DFT results

GeIn2Sb2Te7 [#156]
functional: LDA
volume of the unit cell (12 atoms): 348.6 Å³

Hf2ZrIn3C6 [#10]
functional: PBEsol
unit cell volume: 156.4 Å³
number of atoms in the cell: 12

SnSi7 [#6]
functional: r2SCAN
cell volume: 173.8 Å³
number of formula units Z: 1
volume per atom: 21.73 Å³

Ge7SSe5Te [#160]
functional: r2SCAN
unit-cell volume (hexagonal axes): 1003 Å³
number of atoms in the cell: 42

Ca5NbO6 [#12]
functional: r²SCAN+D3(BJ)-ATM
conventional cell volume: 309.6 Å³
number of atoms in the cell: 24
volume per atom: 12.90 Å³

CsNaSe [#194]
functional: PBE
unit cell volume (Z = 2): 220.4 Å³

NaBa7Sr8(O2)16 [#1]
functional: r²SCAN0
conventional cell volume (Z = 1): 736.3 Å³

WAl2 [#65]
functional: PET-OMAD-S (machine-learned potential)
unit cell volume: 178.7 Å³
number of formula units Z: 4

Ba7SrO8 [#187]
functional: r2SCAN
unit cell volume: 321.4 Å³
number of atoms in the cell: 16

Li16Tl15CuZn16S32 [#1]
functional: r²SCANh
cell volume (80 atoms): 1678 Å³

MgYZn2In [I-4m2]
functional: PET-OMat-S (machine-learned potential)
volume of the conventional unit cell (10 atoms): 212.8 Å³

Zr3SiO8 [#47]
functional: r2SCAN
unit cell volume: 123.2 Å³
number of atoms in the cell: 12

MgPt2In [#139]
functional: r2SCAN
cell volume (8 atoms): 131.9 Å³
volume per atom: 16.49 Å³

TaNb3C2N2 [#8]
functional: LDA
unit-cell volume: 198.0 Å³
number of formula units Z: 2

CaIr2Sn7 [#139]
functional: r²SCAN+rVV10+SOC
conventional cell volume (Z = 2): 461.7 Å³

Hf3NbC4 [Pm-3m]
functional: PBE
volume of the conventional unit cell: 97.68 Å³
number of formula units Z: 1
volume per atom: 12.21 Å³